{"formula": "pyrite-type MgSe2", "sg": "Pa-3", "xc": "r²SCAN", "avg. on-site spring constant k of Mg [N/m]": 74, "avg. on-site spring constant k of Se [N/m]": 121}